| crystal | space group | method | formation energy from the elements [eV atom⁻¹] |
|---|---|---|---|
| rhombohedral Os1 Ru3 Si4 | R3 | r²SCAN | -0.6 |